Computed values

compound & space group & case & method & result \\
\hline
MgBeSi2As4 & I-4 & holes & r2SCAN + spin-orbit coupling & maximum PF/τ at room temperature with a Seebeck coefficient of at least 100 μV/K in magnitude 10 ×10¹⁰ W/(m K² s) \\
CuZnTi(PO4)3 & R3c & - & r2SCAN shifted to the HSE06 gap & RI (long-wavelength limit) 2.03; electronic part of the relative permittivity (ε$_{el}$) 4.13; refractive index at 589 nm 2.34; long-wavelength refractive-index anisotropy 0.017; birefringence (λ = 589 nm) 0.045; direct absorption onset at α = 1 μm⁻¹ 2.46 eV \\